At the SevenNet-0 (machine-learned potential) level, intermetallic Cs₃Bi₂ (space group C2/c, no. 15) shows a volume of the unit cell (20 atoms) of 1088 Å³. At the DFT (r2SCAN) level, lithium iron fluoride (LiFe₂F₆) (space group C2, no. 5) shows a volume of the unit cell (54 atoms) of 600.5 Å³. According to DFT (r2SCAN), TiMo2 (space group Fmmm) has a cell volume V (12 atoms) of 189.4 Å³. According to DFT (r2SCAN), As1 In4 N1 P2 (space group R3m, no. 160) has a volume of the conventional unit cell (hexagonal axes) of 569.2 Å³, a number of formula units Z of 3 and a volume per atom of 23.72 Å³. At the DFT (PBEsol) level, magnesium mercury oxide (Mg₅HgO₆) (space group P6̄m2, no. 187) shows a cell volume V (Z = 1) of 148.6 Å³. At the PBE+D3 level, O18 Se5 Sr2 V3 (space group Pnma, no. 62) shows a unit cell volume (Z = 4) of 1621 Å³. At the hybrid DFT (HSE06) level, GaAlP2 (space group P21/m) shows a cell volume V (8 atoms) of 166.4 Å³. At the DFT (PBE) level, tetragonal β-bismuth oxide shows a cell volume V (20 atoms) of 386.5 Å³ and a volume per atom of 19.33 Å³. According to r2SCAN+D3(BJ)-ATM, Ag1 Ga5 S4 Se4 (space group P4̄2m, no. 111) has a unit cell volume of 323.3 Å³ and a number of atoms in the cell of 14. According to PET-OMAD-S (machine-learned potential), In2Ga2AlAs5 (space group I-4m2) has a volume of the conventional unit cell of 497.3 Å³ and a number of formula units Z of 2. According to LDA+SOC, Ag2CdI4 (space group I-42m) has a unit-cell volume of 473.6 Å³ and a number of formula units Z of 2. At the DFT (PBEsol) level, MgSiAs2 (space group Pna21) shows a volume of the unit cell of 375.9 Å³ and a number of formula units Z of 4.